Simulation summary

RhLa2Ca2 (P4/mmm); DFT (PBEsol); cell volume V: 175.1 Å³; number of atoms in the cell: 5
TaLi3Se2Te2 (Cmm2); GAM; cell volume V (16 atoms): 568.6 Å³; volume per atom: 35.54 Å³
PbB2ZrO6 (R-3); DFT (PBEsol); cell volume V (hexagonal axes, 30 atoms): 368.7 Å³; volume per atom: 12.29 Å³
HfZrSi2 (Pmmn); PET-OMAD-S (machine-learned potential); cell volume V: 139.6 Å³; number of atoms in the cell: 8
Sn2InAgBa (I-4m2); DFT (r2SCAN); cell volume V (10 atoms): 291.2 Å³
Ru3Ni2 (Immm); hybrid DFT (HSE06); cell volume V (10 atoms): 122.6 Å³
Zn2HgMgS4 (Cm); MACE-MPA-0 (machine-learned potential); cell volume V: 361.6 Å³; number of formula units Z: 2
In2Ni6N (Fm-3m); SevenNet-0 (machine-learned potential); cell volume V (36 atoms): 438.7 Å³
NbCuO3 (R-3c); SevenNet-0 (machine-learned potential); cell volume V (hexagonal axes, 30 atoms): 343.8 Å³; volume per atom: 11.46 Å³
NbTaMoC3 (P4mm); DFT (PBEsol); cell volume V (Z = 2): 128.5 Å³
cubic PbTiO3 (Pm-3m); MS2; cell volume V (Z = 1): 60.32 Å³
PtNa2O3 (C2/m); DFT (PBE); cell volume V (24 atoms): 280.3 Å³
C4H8Br2CdN8 (P2_1/c); r²SCAN+rVV10; cell volume V (Z = 2): 549.2 Å³
BeP2O5F2 (C2/c); r²SCAN+rVV10; cell volume V (Z = 4): 468.0 Å³
GaCdNi4Ti2 (P4/mmm); AM05; cell volume V (Z = 1): 104.1 Å³
Al2YLa (P4/mmm); rMS-RPBEl; cell volume V: 101.8 Å³; number of formula units Z: 1; volume per atom: 25.46 Å³
LuGaBr (P-3m1); r²SCAN+rVV10; cell volume V (6 atoms): 146.7 Å³; volume per atom: 24.45 Å³
RuCuO4 (Cmmm); DFT (r2SCAN); cell volume V: 120.7 Å³; number of formula units Z: 2; volume per atom: 10.06 Å³
Mg2Cu3O5 (Imm2); MACE-MPA-0 (machine-learned potential); cell volume V (20 atoms): 216.2 Å³; volume per atom: 10.81 Å³
Fr3HCl2 (P-3m1); rMS-RPBEl; cell volume V (6 atoms): 286.2 Å³; volume per atom: 47.69 Å³
tetragonal Cu2S; r²SCAN+rVV10; cell volume V (Z = 4): 172.1 Å³; volume per atom: 14.34 Å³
VLu6Sb2 (P-6); DFT (r2SCAN); cell volume V (9 atoms): 233.8 Å³
ZrHfN2 (I4_1/amd); hybrid DFT (HSE06); cell volume V: 187.5 Å³; number of atoms in the cell: 16
Mg2SnS4 (I4/mmm); DFT (LDA); cell volume V (Z = 2): 271.0 Å³